Cu2MgSnTe4 (I-42m)
functional: r2SCAN+rVV10
maximum directional lattice thermal conductivity at room temperature from the Boltzmann transport equation with r2SCAN: 6.46 W/m-K

ordered In₀.₂Al₀.₈As (I-4m2, No. 119), temperature: 300
functional: r2SCAN+rVV10
maximum directional lattice thermal conductivity at room temperature from the Boltzmann transport equation with r2SCAN: 32.25 W/m-K
isotope-pure κph at room temperature, averaged over directions (BTE, r2SCAN): 26.26 W/m-K
four-phonon scattering rate of heat-carrying phonons normalized to their total rate at room temperature (Boltzmann equation, r2SCAN functional): 13.4 %
mean free path above which phonons carry half of the heat at room temperature (Boltzmann transport, r²SCAN): 147.4 nm
a-axis lattice thermal conductivity at room temperature (r2SCAN, phonon BTE): 32.25 W/m-K
κL along b at room temperature (r2SCAN, phonon BTE): 32.25 W/m-K

Cu₃GaAl₂O₆ (P-3m1, No. 164), temperature: 300
functional: r²SCAN
maximum directional lattice thermal conductivity at room temperature from the Boltzmann transport equation with r2SCAN: 51.02 W/m-K
isotope-pure κph at room temperature, averaged over directions (BTE, r2SCAN): 42.73 W/m-K
four-phonon scattering rate of heat-carrying phonons normalized to their total rate at room temperature (Boltzmann equation, r2SCAN functional): 7.3 %
mean free path above which phonons carry half of the heat at room temperature (Boltzmann transport, r²SCAN): 133.7 nm
a-axis lattice thermal conductivity at room temperature (r2SCAN, phonon BTE): 37.54 W/m-K
κL along b at room temperature (r2SCAN, phonon BTE): 37.54 W/m-K

ZnGeN2 (I-42d), temperature: 300
functional: r²SCAN
maximum directional lattice thermal conductivity at room temperature from the Boltzmann transport equation with r2SCAN: 69.38 W/m-K
isotope-pure κph at room temperature, averaged over directions (BTE, r2SCAN): 70.11 W/m-K
four-phonon scattering rate of heat-carrying phonons normalized to their total rate at room temperature (Boltzmann equation, r2SCAN functional): 3.4 %
mean free path above which phonons carry half of the heat at room temperature (Boltzmann transport, r²SCAN): 313.4 nm
a-axis lattice thermal conductivity at room temperature (r2SCAN, phonon BTE): 61.57 W/m-K
κL along b at room temperature (r2SCAN, phonon BTE): 61.57 W/m-K

MgAl2O4 (Imma), temperature: 300, grain: 20
functional: r²SCAN
maximum directional lattice thermal conductivity at room temperature from the Boltzmann transport equation with r2SCAN: 47.91 W/m-K
isotope-pure κph at room temperature, averaged over directions (BTE, r2SCAN): 48.17 W/m-K
four-phonon scattering rate of heat-carrying phonons normalized to their total rate at room temperature (Boltzmann equation, r2SCAN functional): 3.0 %
mean free path above which phonons carry half of the heat at room temperature (Boltzmann transport, r²SCAN): 104.4 nm
a-axis lattice thermal conductivity at room temperature (r2SCAN, phonon BTE): 46.27 W/m-K
κL along b at room temperature (r2SCAN, phonon BTE): 47.78 W/m-K
experiment: MgAl2O4 (spinel, Fd-3m): thermal conductivity 15.1 W/(m K) (ceramic)

beta-Zr₂N₂S
functional: r²SCAN
maximum directional lattice thermal conductivity at room temperature from the Boltzmann transport equation with r2SCAN: 22.34 W/m-K

Ag₂MgSiTe₄ (I-42m, No. 121)
functional: r2SCAN+rVV10
maximum directional lattice thermal conductivity at room temperature from the Boltzmann transport equation with r2SCAN: 1.11 W/m-K

Mg₂HgTe₃ (Imm2, No. 44), temperature: 300, grain: 20
functional: r2SCAN+rVV10
maximum directional lattice thermal conductivity at room temperature from the Boltzmann transport equation with r2SCAN: 2.04 W/m-K
isotope-pure κph at room temperature, averaged over directions (BTE, r2SCAN): 1.67 W/m-K
four-phonon scattering rate of heat-carrying phonons normalized to their total rate at room temperature (Boltzmann equation, r2SCAN functional): 28.8 %
mean free path above which phonons carry half of the heat at room temperature (Boltzmann transport, r²SCAN): 72.5 nm
a-axis lattice thermal conductivity at room temperature (r2SCAN, phonon BTE): 2.04 W/m-K
κL along b at room temperature (r2SCAN, phonon BTE): 1.40 W/m-K

sulvanite-type Cu3VTe4 (P-43m)
functional: r²SCAN
maximum directional lattice thermal conductivity at room temperature from the Boltzmann transport equation with r2SCAN: 6.33 W/m-K

3R-moly disulfide
functional: r2SCAN+rVV10
maximum directional lattice thermal conductivity at room temperature from the Boltzmann transport equation with r2SCAN: 100.31 W/m-K
increase in lattice thermal conductivity on isotopic purification at room temperature (dispersion-corrected r2SCAN): 18.2 %

Cu₂MgSiSe₂S₂ (Pmn2₁, No. 31), temperature: 300
functional: r²SCAN
maximum directional lattice thermal conductivity at room temperature from the Boltzmann transport equation with r2SCAN: 4.72 W/m-K
isotope-pure κph at room temperature, averaged over directions (BTE, r2SCAN): 4.04 W/m-K
four-phonon scattering rate of heat-carrying phonons normalized to their total rate at room temperature (Boltzmann equation, r2SCAN functional): 12.6 %
mean free path above which phonons carry half of the heat at room temperature (Boltzmann transport, r²SCAN): 123.1 nm
a-axis lattice thermal conductivity at room temperature (r2SCAN, phonon BTE): 4.72 W/m-K
κL along b at room temperature (r2SCAN, phonon BTE): 3.26 W/m-K

defect chalcopyrite HgGa2Se4 (I-4)
functional: r²SCAN
maximum directional lattice thermal conductivity at room temperature from the Boltzmann transport equation with r2SCAN: 2.09 W/m-K